DFT results

L12 TiAl3 [Pm-3m] was studied in r2SCAN-L, where its conventional cell volume (4 atoms) equals 61.09 Å³.